DFT results

CaGeSi (space group #160) was studied in rSCAN (remark: doubtful: it includes the strain energy of another functional's geometry), where its mixing energy relative to CaSi2 and CaGe2 in the R-3m structure equals 11.86 meV per atom.